{"compound": "Ge2BiSbS5", "space_group": "R3m", "method": "optB88-vdW", "unit cell volume (hexagonal axes, Z = 3) [Å³]": 667.0}